First-principles data

r2SCAN+rVV10 run on SrLaCuTe2S [Cmcm] finished: occupied Te 5s band centre relative to the VBM = -10.49 eV, per-atom electron population of the occupied Te(5p) states = 4.8, occupied Te 5p band centre relative to the VBM = -2.06 eV, per-atom electron population of the occupied S(3p) states = 5.0, occupied S 3p band centre relative to the VBM = -3.23 eV
r2SCAN+rVV10 run on Rb₂TeS₂ [Cmc2₁, no. 36] finished: occupied S 3p band centre relative to the VBM = -2.17 eV
r2SCAN+rVV10 run on AgBiSnTe₃ (silver bismuth tin telluride) [P2₁/m, no. 11] finished: occupied Sn 5s band centre relative to the VBM = -6.10 eV, per-atom electron population of the occupied Sn(5p) states = 1.9, per-atom electron population of the occupied Te(5s) states = 1.8, occupied Te 5s band centre relative to the VBM = -10.86 eV, per-atom electron population of the occupied Te(5p) states = 4.4, occupied Te 5p band centre relative to the VBM = -2.32 eV
r2SCAN+rVV10 run on Cs3Sn2GeBr9 [P-3m1] finished: occupied Ge 4s band centre relative to the VBM = -7.90 eV, per-atom electron population of the occupied Ge(4p) states = 1.7, per-atom electron population of the occupied Br(4p) states = 5.5, occupied Br 4p band centre relative to the VBM = -3.88 eV
r2SCAN+rVV10 run on Rb₂CuTaSe₄ (rubidium copper tantalum selenide) [Fddd, no. 70] finished: occupied Se 4p band centre relative to the VBM = -2.25 eV
r2SCAN+U run on Cs₂NpBr₆ (cesium neptunium bromide) [Fm3̄m, no. 225] finished: occupied Br 4p band centre relative to the VBM = -1.15 eV